DFT results

Cs$_{2}$IrTe$_{3}$O$_{12}$ in C2/m, No. 12 by r2SCAN → mean phonon frequency 351 1/cm, Debye temperature from the mean lattice vibrational frequency 673 K, maximum phonon gap width Δω$_{max}$ 31 1/cm, vibrational energy at 0 K 65.3 meV/atom, constant-volume specific heat (Cv, 298 K) 0.332 J/(g K)
nickel palladium sulfide (NiPdS$_{4}$) in C2/c, No. 15 by r2SCAN+rVV10 → mean phonon frequency 249 1/cm, Debye temperature from the mean lattice vibrational frequency 477 K, maximum phonon gap width Δω$_{max}$ 42 1/cm, vibrational energy at 0 K 46.3 meV/atom, constant-volume specific heat (Cv, 298 K) 0.443 J/(g K)
Mn$_{2}$NbO$_{3}$(PO$_{4}$) in Cm, No. 8 by r2SCAN+U → average Mn vibrational frequency ω$_{av}$ 180 1/cm, average Nb vibrational frequency ω$_{av}$ 276 1/cm, average P vibrational frequency ω$_{av}$ 633 1/cm, average O vibrational frequency ω$_{av}$ 467 1/cm
Na3NiH5 in Cmcm by r2SCAN → average Na vibrational frequency ω$_{av}$ 156 1/cm, average Ni vibrational frequency ω$_{av}$ 186 1/cm, average H vibrational frequency ω$_{av}$ 944 1/cm
half-Heusler ErAuSn in F$\bar{4}$3m, No. 216 by r2SCAN → mean phonon frequency 111 1/cm, Debye temperature from the mean lattice vibrational frequency 213 K, maximum phonon gap width Δω$_{max}$ 0 1/cm, vibrational energy at 0 K 20.6 meV/atom, constant-volume specific heat (Cv, 298 K) 0.151 J/(g K)
GeRuS in Pmn21 by r2SCAN → average Ge vibrational frequency ω$_{av}$ 194 1/cm, average Ru vibrational frequency ω$_{av}$ 209 1/cm, average S vibrational frequency ω$_{av}$ 328 1/cm
LaCdSbO in P4/nmm, No. 129 by r2SCAN → average La vibrational frequency ω$_{av}$ 115 1/cm, average Cd vibrational frequency ω$_{av}$ 95 1/cm, average Sb vibrational frequency ω$_{av}$ 107 1/cm, average O vibrational frequency ω$_{av}$ 316 1/cm
FePS in Pmn2$_{1}$, No. 31 by r2SCAN → average Fe vibrational frequency ω$_{av}$ 275 1/cm, average P vibrational frequency ω$_{av}$ 337 1/cm, average S vibrational frequency ω$_{av}$ 337 1/cm
copper mercury indium telluride (CuHgInTe$_{3}$) in Cm, No. 8 by r2SCAN+rVV10 → mean phonon frequency 106 1/cm, Debye temperature from the mean lattice vibrational frequency 203 K, maximum phonon gap width Δω$_{max}$ 0 1/cm, vibrational energy at 0 K 19.6 meV/atom, constant-volume specific heat (Cv, 298 K) 0.191 J/(g K)
Ag$_{6}$V$_{2}$O$_{5}$(AsO$_{4}$)$_{2}$ in C2/c, No. 15 by r2SCAN → average Ag vibrational frequency ω$_{av}$ 79 1/cm, average V vibrational frequency ω$_{av}$ 356 1/cm, average As vibrational frequency ω$_{av}$ 315 1/cm, average O vibrational frequency ω$_{av}$ 426 1/cm
Heusler Pd$_{2}$MnSn by r2SCAN → average Pd vibrational frequency ω$_{av}$ 97 1/cm, average Mn vibrational frequency ω$_{av}$ 164 1/cm, average Sn vibrational frequency ω$_{av}$ 129 1/cm
monoclinic CaSi$_{2}$O$_{5}$ by r2SCAN → average Ca vibrational frequency ω$_{av}$ 245 1/cm, average Si vibrational frequency ω$_{av}$ 541 1/cm, average O vibrational frequency ω$_{av}$ 540 1/cm
ordered Mg$_{0.25}$Cd$_{0.75}$Se in P$\bar{4}$3m, No. 215 by r2SCAN+rVV10 → average Mg vibrational frequency ω$_{av}$ 248 1/cm, average Cd vibrational frequency ω$_{av}$ 100 1/cm, average Se vibrational frequency ω$_{av}$ 145 1/cm
CsC$_{4}$O$_{2}$N$_{2}$H$_{3}$S in C2/m, No. 12 by r2SCAN → average Cs vibrational frequency ω$_{av}$ 52 1/cm, average C vibrational frequency ω$_{av}$ 906 1/cm, average O vibrational frequency ω$_{av}$ 479 1/cm, average N vibrational frequency ω$_{av}$ 755 1/cm, average H vibrational frequency ω$_{av}$ 1702 1/cm, average S vibrational frequency ω$_{av}$ 235 1/cm
Sr$_{4}$BiSbO in I4mm, No. 107 by r2SCAN+rVV10 → average Sr vibrational frequency ω$_{av}$ 111 1/cm, average Bi vibrational frequency ω$_{av}$ 69 1/cm, average Sb vibrational frequency ω$_{av}$ 97 1/cm, average O vibrational frequency ω$_{av}$ 291 1/cm
Al$_{8}$C$_{3}$N$_{4}$ in R$\bar{3}$m, No. 166 by r2SCAN → average Al vibrational frequency ω$_{av}$ 389 1/cm, average C vibrational frequency ω$_{av}$ 668 1/cm, average N vibrational frequency ω$_{av}$ 565 1/cm
AgCrSnS4 in Imma by r2SCAN → average Ag vibrational frequency ω$_{av}$ 85 1/cm, average Cr vibrational frequency ω$_{av}$ 226 1/cm, average Sn vibrational frequency ω$_{av}$ 135 1/cm, average S vibrational frequency ω$_{av}$ 261 1/cm
strontium terbium sulfide (SrTb$_{2}$S$_{4}$) in Pnma, No. 62 by r2SCAN → average Sr vibrational frequency ω$_{av}$ 105 1/cm, average Tb vibrational frequency ω$_{av}$ 108 1/cm, average S vibrational frequency ω$_{av}$ 224 1/cm
Ba-Zn compound BaZn$_{2}$ in C2/c, No. 15 by r2SCAN → average Ba vibrational frequency ω$_{av}$ 74 1/cm, average Zn vibrational frequency ω$_{av}$ 97 1/cm
wurtzite-stannite Cu$_{2}$HgGeS$_{4}$ by r2SCAN → average Cu vibrational frequency ω$_{av}$ 114 1/cm, average Hg vibrational frequency ω$_{av}$ 57 1/cm, average Ge vibrational frequency ω$_{av}$ 201 1/cm, average S vibrational frequency ω$_{av}$ 264 1/cm
GdSF in P4/nmm, No. 129 by r2SCAN → average Gd vibrational frequency ω$_{av}$ 119 1/cm, average S vibrational frequency ω$_{av}$ 250 1/cm, average F vibrational frequency ω$_{av}$ 269 1/cm
barium iridium oxide (BaIrO$_{3}$) in C2/c, No. 15 by r2SCAN → mean phonon frequency 279 1/cm, Debye temperature from the mean lattice vibrational frequency 535 K, maximum phonon gap width Δω$_{max}$ 38 1/cm, vibrational energy at 0 K 51.9 meV/atom, constant-volume specific heat (Cv, 298 K) 0.275 J/(g K); vs experimental value: BaIrO3 (3C): Debye temperature 335 K (calorimetric, low-temperature specific heat)
BaGaAlS4 in P4/nbm by r2SCAN+rVV10 → average Ba vibrational frequency ω$_{av}$ 83 1/cm, average Ga vibrational frequency ω$_{av}$ 183 1/cm, average Al vibrational frequency ω$_{av}$ 341 1/cm, average S vibrational frequency ω$_{av}$ 246 1/cm
lithium osmium fluoride (LiOsF$_{6}$) in R$\bar{3}$, No. 148 by r2SCAN → average Li vibrational frequency ω$_{av}$ 319 1/cm, average Os vibrational frequency ω$_{av}$ 195 1/cm, average F vibrational frequency ω$_{av}$ 331 1/cm
PtP2O6F2 in P-3 by r2SCAN+rVV10 → average Pt vibrational frequency ω$_{av}$ 204 1/cm, average P vibrational frequency ω$_{av}$ 645 1/cm, average O vibrational frequency ω$_{av}$ 545 1/cm, average F vibrational frequency ω$_{av}$ 383 1/cm
rubidium sodium manganese fluoride (Rb$_{2}$NaMnF$_{6}$) in I4/mmm, No. 139 by r2SCAN+U → average Rb vibrational frequency ω$_{av}$ 88 1/cm, average Na vibrational frequency ω$_{av}$ 214 1/cm, average Mn vibrational frequency ω$_{av}$ 307 1/cm, average F vibrational frequency ω$_{av}$ 253 1/cm
C$_{4}$H$_{12}$O$_{3}$P$_{2}$ in C2/c, No. 15 by r2SCAN+rVV10 → average C vibrational frequency ω$_{av}$ 701 1/cm, average H vibrational frequency ω$_{av}$ 1590 1/cm, average P vibrational frequency ω$_{av}$ 551 1/cm, average O vibrational frequency ω$_{av}$ 478 1/cm
KAlH4 in Pnma by r2SCAN → average K vibrational frequency ω$_{av}$ 94 1/cm, average Al vibrational frequency ω$_{av}$ 231 1/cm, average H vibrational frequency ω$_{av}$ 970 1/cm
calcium titanium nitride (CaTiN$_{2}$) in Pmmn, No. 59 by r2SCAN → average Ca vibrational frequency ω$_{av}$ 184 1/cm, average Ti vibrational frequency ω$_{av}$ 353 1/cm, average N vibrational frequency ω$_{av}$ 471 1/cm
Ba2LaAsO6 in Fm-3m by r2SCAN → average Ba vibrational frequency ω$_{av}$ 95 1/cm, average La vibrational frequency ω$_{av}$ 159 1/cm, average As vibrational frequency ω$_{av}$ 304 1/cm, average O vibrational frequency ω$_{av}$ 388 1/cm
LiSrSbS$_{3}$ in P2$_{1}$/c, No. 14 by r2SCAN → average Li vibrational frequency ω$_{av}$ 239 1/cm, average Sr vibrational frequency ω$_{av}$ 110 1/cm, average Sb vibrational frequency ω$_{av}$ 122 1/cm, average S vibrational frequency ω$_{av}$ 206 1/cm
silver bismuth oxide (AgBiO$_{2}$) in P2$_{1}$/m, No. 11 by r2SCAN+rVV10 → average Ag vibrational frequency ω$_{av}$ 109 1/cm, average Bi vibrational frequency ω$_{av}$ 109 1/cm, average O vibrational frequency ω$_{av}$ 376 1/cm